SiSe in Cmc2₁ by r²SCAN+D3(BJ) => volume 24 Å³ per atom
KSbF6 in Ia-3 by r²SCAN => volume 16 Å³ per atom
Ca₃Co₂O₇ in Cc by r²SCAN+U => volume 11 Å³ per atom
Co₂As₂O₅ in P-1 by r²SCAN+U => volume 13 Å³ per atom